r2SCAN with HSE06 band edges predicts that Mg on Dy's site in Dy2OS2 (Pnma) (site 4c at 0.16 0.25 0.76) (remark: further charges may be stable; 4f levels left out) has a transition level ε(0/-) measured from the VBM of 0.48 eV and a transition level ε(0/-) measured down from the CBM of 2.65 eV. r2SCAN+rVV10 predicts that orthorhombic MgSnAsP (I2₁2₁2₁) has an elastic modulus c44 of 37.7 GPa, an elastic modulus c55 of 37.9 GPa and an elastic modulus c66 of 34.4 GPa. r2SCAN with HSE06 band edges gives In-site Zn (ZnIn) in orthorhombic Mg₂InPN₄ (Pmn2₁) (atomic chemical potentials pinned by the products of host decomposition) (remark: further charges may be stable) a formation energy with the Fermi level at midgap of 0.73 eV. r2SCAN+U+rVV10 gives triclinic CsTiSn₂Cl₈ (P1̄) an in-plane electron mass of 16 m_e, an electron DOS effective mass of 6.4 m_e, a 300 K effective density of conduction-band states NC of 4e+20 cm^-3, a separation between the lowest conduction band and the next one of the same spin of 0.01 eV, an energy distance to the bottom of the conduction band of opposite spin of 0.57 eV and an effective mass of holes of 5.6 m_e. HSE06 hybrid DFT gives ZrOTe (P4/nmm) (remark: without LO-TO splitting) a maximum zone-center phonon frequency (no LO-TO splitting) of 555 1/cm. r2SCAN shifted to the HSE06 gap + spin-orbit coupling predicts that K2MgSnPo4 (I-42m) has an ordinary-ray index of refraction at a wavelength of 589 nm of 2.63 and a c-axis refractive index at 589 nm of 2.75. r2SCAN+rVV10 gives monoclinic PaICl (C2/m) a magnetization M of 0.00 μB per atom. r2SCAN+rVV10 predicts that Bi3InSn2Se8 (C2/m) (at 300 K) has a median mean free path of heat-carrying phonons of 18 nm, a median group velocity of heat-carrying phonons of 1.4 km s⁻¹ and a median lifetime of heat-carrying phonons of 11 ps. r2SCAN meta-GGA gives monoclinic Rh₃Zn₂In₂ (C2/m) a maximum ρλ over the transport axes of 18.2 ×10⁻¹⁶ Ω m². HSE06 hybrid DFT gives triclinic MgS₂O₆·6H₂O (P1̄) a theoretical smallest direct gap of 7.38 eV and a theoretical Eg^SOC of 7.30 eV. r2SCAN meta-GGA gives rhombohedral Ca₂Pd₆As (R3̄m) an elastic modulus c11 of 154 GPa, an elastic modulus c12 of 79.1 GPa, an elastic modulus c13 of 106 GPa, an elastic modulus c33 of 157 GPa, an elastic modulus c44 of 36.3 GPa and an elastic modulus c14 of -4.0 GPa. r2SCAN meta-GGA gives monoclinic CrRh₂Pt₈ (C2/m) an elastic modulus c46 of 3.7 GPa.